First-principles data

crystal & case & functional & remark & result \\
\hline
S in place of Si at the interface of NiSi2(110) on Si(110) & 1.59×10¹⁴ per cm² & HSE06 & an idealized interface; the same calculation in r2SCAN failed its lab check & E$_{seg}$ (from bulk Si) -1.51 eV; interface segregation energy with respect to a bulk-like site in NiSi$_{2}$ -1.15 eV; solute partitioning energy from silicon into NiSi$_{2}$ -0.36 eV; electron barrier change due to interface doping, Φ$_{Bn}$(doped) − Φ$_{Bn}$(clean) -0.11 eV \\
interfacial tin impurity on silicon lattice sites, NiSi$_{2}$(110) on Si(110) & incorporated dose: 1.59x10^14 at/cm2 & HSE06 & an idealized interface; the same calculation in r2SCAN failed its lab check & E$_{seg}$ (from bulk Si) -0.21 eV; interface segregation energy with respect to a bulk-like site in NiSi$_{2}$ -0.74 eV; solute partitioning energy from silicon into NiSi$_{2}$ 0.52 eV; electron barrier change due to interface doping, Φ$_{Bn}$(doped) − Φ$_{Bn}$(clean) -0.06 eV \\
N in place of P at the interface of In0.5Al0.5P on In0.5Ga0.5P(001) & 1.55×10¹⁴ per cm² & HSE06 & - & interface segregation energy with respect to a bulk-like site in In$_{0.5}$Ga$_{0.5}$P -0.60 eV; interface segregation energy with respect to a bulk-like site in In$_{0.5}$Al$_{0.5}$P 0.00 eV; partitioning energy (bulk In$_{0.5}$Al$_{0.5}$P minus bulk In$_{0.5}$Ga$_{0.5}$P) -0.60 eV; band offset shift (In$_{0.5}$Al$_{0.5}$P − In$_{0.5}$Ga$_{0.5}$P) 0.00 eV \\